DFT results

compound  space group  case  functional  remark  result
VInBiF6  P3  -  MACE-MPA-0 (machine-learned potential)  doubtful: it relaxed to a cell whose proportions differ from the given one's by over 8%  lowest Γ-point phonon frequency excluding acoustic modes (imaginary reported as negative) 12.60 cm^-1
layered hexagonal MgMoN₂  -  (101̄0)-plane biaxial strain: +1.5%  r2SCAN+D3(BJ)  -  lowest Γ-point phonon frequency excluding acoustic modes (imaginary reported as negative) 117.6 cm^-1; mean clamped-ion dielectric constant 11.14; static refractive index n(0) averaged over directions 3.337
W₃Te₄  P6₃/m  +3% [11̄00] uniaxial strain  DFT-HSE06  -  lowest Γ-point phonon frequency excluding acoustic modes (imaginary reported as negative) 38.79 cm^-1
ZnZr₃  P6̄m2  -  HISS+SOC  -  lowest Γ-point phonon frequency excluding acoustic modes (imaginary reported as negative) 59.76 cm^-1
SrAgLiGe2  I-4m2  on the lattice of SrAgCuGe2  PET-OMat-S (machine-learned potential)  -  lowest Γ-point phonon frequency excluding acoustic modes (imaginary reported as negative) 74.86 cm^-1
Ga₂AlN₃  I4̄m2  (110)-plane biaxial strain: -2.25%  DFT-PBEsol  -  lowest Γ-point phonon frequency excluding acoustic modes (imaginary reported as negative) 173.6 cm^-1; mean clamped-ion dielectric constant 5.362; static refractive index n(0) averaged over directions 2.316
ordered InSe₀.₂₅S₀.₇₅  Cm  (100)-plane biaxial strain: +1%  rVV10  -  lowest Γ-point phonon frequency excluding acoustic modes (imaginary reported as negative) 42.71 cm^-1
ScInY2N4  C2/m  -  PET-OMat-S+D3(BJ) (machine-learned potential)  -  lowest Γ-point phonon frequency excluding acoustic modes (imaginary reported as negative) 113.6 cm^-1
In₆P₃As₂Sb  P3m1  -  DFT-PBEsol  -  lowest Γ-point phonon frequency excluding acoustic modes (imaginary reported as negative) 25.53 cm^-1; κl,avg (300 K) 10.28 W m-1 K-1; phonon thermal conductivity perpendicular to the c-axis at 300 K 11.81 W m-1 K-1; lattice thermal conductivity (κxx + κyy + κzz)/3 at 300 K with one isotope per element 10.30 W m-1 K-1
La₂Hf₂O₅Se₂  I4/mmm  -  MACE-MPA-0 (machine-learned potential)  -  lowest Γ-point phonon frequency excluding acoustic modes (imaginary reported as negative) 40.20 cm^-1
LiCuSc₂Se₄  I4̄2m  -  DFT-r2SCAN  -  lowest Γ-point phonon frequency excluding acoustic modes (imaginary reported as negative) 60.25 cm^-1
PtNi  R-3m  -  SevenNet-l3i5 (machine-learned potential)  -  lowest Γ-point phonon frequency excluding acoustic modes (imaginary reported as negative) 134.9 cm^-1